First-principles data

r2SCAN+U predicts that CaFe2(CO3)4 (P-1) has a lowest energy among non-FM spin configurations, referenced to FM of -11 meV per magnetic atom. r2SCAN+rVV10 gives ZnRuF7 (P-3) a lowest energy among non-FM spin configurations, referenced to FM of -3 meV per magnetic atom.